Task: estimate the r2SCAN result for Fe2NiCu [P4mm, tetragonal].
Answer: bare conduction-electron plasma energy E_p 6.28 eV, minimum Drude plasma frequency over polarization directions 5.95 eV, lowest plasmon excitation energy 11.46 eV, plasmonic quality factor −ε_1/ε_2 at 633 nm 0.50, fraction of incident sunlight absorbed by an opaque specimen 33 % and luminous transmittance T_lum for a 10 nm thin film 24 %

Task: estimate the r2SCAN result for LiPd7 [Fm-3m, cubic].
Answer: bare conduction-electron plasma energy E_p 5.74 eV, lowest plasmon excitation energy 7.83 eV, plasmonic quality factor −ε_1/ε_2 at 633 nm 1.1, fraction of incident sunlight absorbed by an opaque specimen 25 %, luminous transmittance T_lum for a 10 nm thin film 27 % and average interband dielectric loss factor ε″ over the 800–2500 nm band 48